First-principles data

InBGaAl2P5 (R3m)
functional: PET-MAD-S 1.6 (machine-learned potential)
unit cell volume (hexagonal axes): 589.4 Å³
number of atoms in the cell: 30

BaRuO3 (P-6m2)
functional: r2SCAN
cell volume: 144.8 Å³
number of formula units Z: 2

silver (Ag) (R-3m)
functional: PBEsol
unit cell volume (hexagonal axes, 9 atoms): 150.0 Å³

ZnCo2ZrHf (Imm2)
functional: PET-OMat-S (machine-learned potential)
conventional cell volume: 157.1 Å³
number of atoms in the cell: 10

zinc-blende ZnSe (F-43m)
functional: PBEsol
unit cell volume (Z = 4): 179.0 Å³
volume per atom: 22.38 Å³

stannite CdCu2SiTe4
functional: HSE06+D3
unit cell volume (Z = 2): 428.2 Å³
volume per atom: 26.76 Å³

ZnEuCl4 (I4_1/a)
functional: r²SCAN+rVV10
volume of the conventional unit cell: 586.3 Å³
number of atoms in the cell: 24

alpha-SrCN2 (Pnma)
functional: r²SCAN+rVV10
conventional cell volume (Z = 4): 262.6 Å³

beta-tin monosulfide
functional: rev-vdW-DF2
unit cell volume (8 atoms): 193.3 Å³

ReIrLi2O6 (R-3)
functional: PBE
unit-cell volume (hexagonal axes, Z = 3): 305.7 Å³
volume per atom: 10.19 Å³

Cu3YS3 (R-3)
functional: r²SCAN+D4
unit cell volume (hexagonal axes, 42 atoms): 723.7 Å³
volume per atom: 17.23 Å³

titanium dioxide(B)
functional: Buckingham (force field)
unit cell volume (24 atoms): 286.5 Å³

InB5N3P3 (P3m1)
functional: rev-vdW-DF2
unit cell volume (12 atoms): 140.7 Å³

Mo2TaO6 (P4_2nm)
functional: r²SCAN+U
conventional cell volume (Z = 2): 213.1 Å³

Sc2PAs (R-3m)
functional: r2SCAN
unit-cell volume (hexagonal axes): 236.6 Å³
number of formula units Z: 3
volume per atom: 19.72 Å³

Ca3SeC3 (P-6m2)
functional: PBEsol
volume of the unit cell (Z = 1): 129.1 Å³
volume per atom: 18.45 Å³

ScZnGa2 (P4/mmm)
functional: r2SCAN
cell volume V: 65.96 Å³
number of formula units Z: 1
volume per atom: 16.49 Å³

In3AlCd2O8 (R-3m)
functional: MACE-MPA-0 (machine-learned potential)
cell volume V (hexagonal axes): 566.5 Å³
number of atoms in the cell: 42

Al3MnHf2 (R-3m)
functional: r2SCAN
unit cell volume (hexagonal axes, 18 atoms): 303.8 Å³

Zn2AgPd (Fm-3m)
functional: WC
unit cell volume: 231.7 Å³
number of atoms in the cell: 16

LuSeCl (Pbcn)
functional: r²SCAN+D4
cell volume (Z = 12): 1125 Å³
volume per atom: 31.26 Å³

In2PtLi (Fm-3m)
functional: vdW-DF
unit cell volume (Z = 4): 311.0 Å³

AuPtFe6 (P4/mmm)
functional: MACE-MPA-0 (machine-learned potential)
unit-cell volume (8 atoms): 106.4 Å³

InSbSeTe2 (R3m)
functional: PET-MAD-S 1.6+D3(BJ) (machine-learned potential)
unit-cell volume (hexagonal axes): 445.5 Å³
number of atoms in the cell: 15

Ti5C4O2 (R-3m)
functional: r2SCAN
unit cell volume (hexagonal axes, Z = 3): 354.4 Å³

galena (lead sulfide) (Fm-3m)
functional: LAK
cell volume V (8 atoms): 227.2 Å³

Mn2HgCuO6 (C2/m)
functional: r²SCANh
cell volume (Z = 2): 285.2 Å³
volume per atom: 14.26 Å³

lithium orthotantalate (Li3TaO4) (Pmn2_1)
functional: HSE06
cell volume V: 180.3 Å³
number of atoms in the cell: 16
volume per atom: 11.27 Å³

NbBiSe4 (P-6m2)
functional: PBE+D3(BJ)
cell volume V: 144.4 Å³
number of atoms in the cell: 6
volume per atom: 24.06 Å³

AgZnScY (F-43m)
functional: r2SCAN
volume of the unit cell (16 atoms): 341.3 Å³

Sc3NiCu2 (P4/mmm)
functional: optB88-vdW
volume of the conventional unit cell (6 atoms): 99.33 Å³
volume per atom: 16.55 Å³

In2RhIr (Fm-3m)
functional: PET-MAD-S 1.6 (machine-learned potential)
cell volume (Z = 4): 266.6 Å³